| crystal | symmetry | theory | remark | result |
|---|---|---|---|---|
| orthorhombic perovskite sodium metaantimonate | - | r2SCAN | - | unit cell volume (Z = 4) 225.5 Å³ |
| monoclinic Cu2HgGeS3Se | Cm | OFR2 | - | unit cell volume 326.3 Å³; number of atoms in the cell 16 |
| monoclinic CsGa5S8 | C2/m | r2SCAN | - | unit cell volume (Z = 2) 654.3 Å³ |
| monoclinic Li8Cu | C2/m | PET-OMat-S (machine-learned potential) | - | cell volume 322.6 Å³; number of formula units Z 2; volume per atom 17.92 Å³ |
| stannite-type Cu2CdSiTe4 | - | r2SCAN | - | unit cell volume 448.0 Å³; number of formula units Z 2 |
| cubic Ac2NiFeO6 | Fm-3m | r²SCAN+U | - | unit cell volume (40 atoms) 490.0 Å³ |
| galena (lead monosulfide) | Fm-3m | PBEsol | - | conventional cell volume 205.5 Å³; number of formula units Z 4; volume per atom 25.69 Å³ |
| zinc-blende gallium monophosphide | F-43m | LDA | - | conventional cell volume 159.2 Å³; number of formula units Z 4; volume per atom 19.90 Å³ |
| TaMo2Se2Te4 | P3m1 | rVV10 | - | conventional cell volume 234.1 Å³; number of atoms in the cell 9 |
| Cd3SSeTe | Cm | Stillinger-Weber (force field) | - | unit cell volume (12 atoms) 343.3 Å³; volume per atom 28.61 Å³ |
| tetragonal CuMg31O32 | P4/mmm | r2SCAN | - | unit cell volume 595.2 Å³; number of atoms in the cell 64; volume per atom 9.300 Å³ |
| BPS4 | I222 | HSE06+D3 | doubtful: it relaxed to a cell whose proportions differ from the given one's by over 8% | unit-cell volume (12 atoms) 280.4 Å³ |